Li₂CaC₆P [#160]
functional: r2SCAN+rVV10
width of the transparency window above the lowest plasmon: 0.00 eV
hyperbolic bandwidth: 1.42 eV
C*_ab: 9
CIELAB lightness: 43
a*: 7
b* color value (+ yellow, − blue): -6